First-principles data

When TiGeO4 (Cmmm) is calculated with r2SCAN, the optical dielectric constant is 5.38, the min ω_opt(Γ) is 118 1/cm, the wavenumber of the highest vibrational mode at the Brillouin zone center with TO–LO splitting is 826 1/cm and the mean polar phonon frequency is 150 1/cm. We ran r2SCAN on Li5Nb5W3O24 (R3, rhombohedral) and found that its optical dielectric constant is 5.06, its min ω_opt(Γ) is 77 1/cm, its wavenumber of the highest vibrational mode at the Brillouin zone center with TO–LO splitting is 969 1/cm and its mean polar phonon frequency is 180 1/cm. We ran r2SCAN on Cs2KBiBr6 (P2_1/c, monoclinic) and found that its optical dielectric constant is 3.14. When Tl2Au2ThTe4 (C2/m, monoclinic) is calculated with r2SCAN, the optical dielectric constant is 13.55. We ran r2SCAN on MgS3 (Fdd2, orthorhombic) and found that its optical dielectric constant is 5.97, its min ω_opt(Γ) is 58 1/cm and its wavenumber of the highest vibrational mode at the Brillouin zone center with TO–LO splitting is 456 1/cm.